Compound, Symmetry, Case, Functional, Result
orthorhombic TiVB2, "Amm2, orthorhombic", -, GGA-PBEsol, crystal density 5.22 g/cm3; formation energy with respect to competing phases 14 meV atom⁻¹; density of states at the Fermi level 0.48 per eV per atom
cubic HfZrMn4, "F-43m, cubic", tetrahedral spin order, GGA-PBEsol, magnetic moment per atom 0.00 μB per atom
rhombohedral ScInS2, "R3m, rhombohedral", conduction electrons, HSE06 with spin–orbit coupling, "S (600 K, doping 1e+18 cm⁻³) -658 μV/K; S (600 K, doping 1e+19 cm⁻³) -461 μV/K; S (600 K, doping 1e+20 cm⁻³) -272 μV/K; S (600 K, doping 1e+21 cm⁻³) -127 μV/K"
orthorhombic LaAgZn, "Pnma, orthorhombic", -, r²SCAN, imaginary part of the interband dielectric function at 0.5 eV 116; imaginary part of the interband dielectric function at 0.75 eV 65; imaginary part of the interband dielectric function at 1 eV 47; imaginary part of the interband dielectric function at 1.25 eV 30; imaginary part of the interband dielectric function at 1.5 eV 22; imaginary part of the interband dielectric function at 2 eV 13